Simulation summary

Q: What does MS0 give for NiF$_{3}$ (space group R$\bar{3}$, No. 148)?
A: The magnetization M is 0.2 μB/atom.

Task: estimate the r2SCAN+rVV10 result for I41/amd YSi2(001) on I-42d CuAlSe2(110) (remark: this method failed a lab check: work of separation).
Answer: work per unit area to separate the interface into two free surfaces 0.835 J/m2

Q: What does HSE give for Ca2CoFeO6 (space group P-1)?
A: The largest magnitude of the magnetisation integrated over one Fe-centred atomic sphere is 3.03 μB, the largest magnitude of the magnetisation integrated over one Co-centred atomic sphere is 2.85 μB and the largest magnitude of the magnetisation integrated over one O-centred atomic sphere is 0.14 μB.

Q: What does MS1 give for Mg$_{3}$CdZn$_{3}$O$_{7}$ (space group R3m, No. 160) (remark: doubtful: it includes the strain energy of another functional's geometry)?
A: The enthalpy of formation is -1.9 eV atom⁻¹.

Task: estimate the HSE06 with spin–orbit coupling result for electrons in LaMoO$_{5}$ (space group P2$_{1}$/c, No. 14).
Answer: Seebeck coefficient (1e+18 cm⁻³ doping, 300 K) -654 uV/K, Seebeck coefficient (1e+19 cm⁻³ doping, 300 K) -456 uV/K, Seebeck coefficient (1e+20 cm⁻³ doping, 300 K) -258 uV/K and Seebeck coefficient (1e+21 cm⁻³ doping, 300 K) -71 uV/K

Task: estimate the r²SCAN result for the (111) face of cubic AgCu4Sm (space group F-43m, cubic) (3 Cu termination above Sm).
Answer: workfunction 4.7 eV

Q: What does r2SCAN-L give for B$_{4}$PN$_{3}$ (space group Imm2, No. 44) (remark: doubtful: it includes the strain energy of another functional's geometry)?
A: The ΔE$_{mix}$ vs. Fmm2 BN and Fmm2 BP is 292.0 meV per atom.

Task: estimate the r²SCAN result for Hf2Be2Tl (space group Cmmm).
Answer: plasma frequency 3.76 eV, RMS Fermi velocity 4.57 ×10⁵ m/s, ρλ 17.2 ×10⁻¹⁶ Ω m², lowest free-carrier plasma energy 2.80 eV, largest principal value of ω$_{p}$ 4.71 eV and product of bulk resistivity and mean free path (ρ$_{0λ}$) along the optimal axis 12.5 ×10⁻¹⁶ Ω m²

Q: What does r²SCAN give for Cu$_{2}$SnF$_{8}$ (space group C2/m, No. 12)?
A: The hydrostatic pressure coefficient of the energy gap is -20.3 meV/GPa, the calculated slope of E$_{g}$ versus the natural logarithm of volume is 1.08 eV, the calculated direct band gap deformation potential ∂E$_{g}$,dir/∂ln V is 1.44 eV, the log-log slope of magnetic moment versus volume is -0.01 and the bulk modulus B is 53.2 GPa.

Q: What does r²SCAN give for Tm$_{3}$Mg$_{2}$Al$_{2}$ (space group Cmmm, No. 65)?
A: The enthalpy of formation is -0.3 eV atom⁻¹.

Q: What does r2SCAN+rVV10 give for AlTe (space group C2/m) (at 600 K)?
A: The κ$_{L}$ is 2.7 W/m·K, the lattice thermal conductivity without isotope scattering is 2.7 W/m·K, the lattice thermal conductivity κ$_{L}$ for 100 nm grains is 1.9 W/m·K, the lattice heat diffusivity is 2.1 mm²/s, the C$_{V}$ is 1.29 MJ/(m³ K) and the anharmonic linewidth/frequency (heat-capacity-weighted, %) is 1.7.

Q: What does HSE give for Ni$_{3}$VS$_{4}$ (space group P$\bar{4}$3m, No. 215)?
A: The calculated smallest direct band-gap energy E$_{g}$,dir is 1.38 eV.